DFT results

r²SCAN, harmonic, at constant volume gives ScRuP in P-62m, No. 189 a harmonic vibrational heat capacity at 298 K calculated with r2SCAN of 66.3 J/(mol K).
PBEsol+DMFT predicts that MnNiSeS in Pmm2 (-1% uniaxial strain along [010]) has an electronic specific heat coefficient of 11.564 mJ/(mol K²).
r²SCAN predicts that CsBrF4 in Immm has a phonon contribution to the entropy (T = 50 K) of 42.6 J/(mol K), a phonon contribution to the entropy (T = 100 K) of 93.6 J/(mol K), a phonon contribution to the entropy (T = 200 K) of 166.8 J/(mol K), a phonon contribution to the entropy (T = 298 K) of 217.8 J/(mol K), a phonon contribution to the entropy (T = 600 K) of 316.2 J/(mol K) and a phonon contribution to the entropy (T = 1000 K) of 391.2 J/(mol K).
PBEsol+DMFT gives Ti6IrBi in Pm-3 an electronic specific heat coefficient of 29.008 mJ/(mol K²).
PBEsol predicts that orthorhombic TiNiSi in Pnma has a lowest optical phonon frequency at Γ (imaginary shown as negative) of 157.3 cm^-1, a mean linear thermal expansivity at 300 K of 8.145 ×10⁻⁶ K⁻¹, a macroscopic Grüneisen parameter at 300 K of 1.614, a heat capacity at 300 K under constant pressure of 66.06 J/(mol K) and an entropy at 298.15 K of 66.90 J/(mol K).
PBEsol+DMFT predicts that TiAl5 in Amm2 has an electronic specific heat coefficient of 10.170 mJ/(mol K²).
PBEsol+DMFT gives Co$_{21}$Ga$_{2}$B$_{6}$ in Fm-3m, No. 225 (at a pressure of 2 GPa) an electronic specific heat coefficient of 216.19 mJ/(mol K²).
r²SCAN gives Co$_{3}$Zn$_{5}$ in Cmmm, No. 65 an energy above hull (E$_{hull}$) of 65 meV/atom, a cohesive energy (E$_{coh}$) of 2.70 eV/atom, a Fermi-level density of states of 0.29 per eV per atom, a γ$_{band}$ of 5.52 mJ/(mol K²) and a theoretical density of 8.37 g/cm³.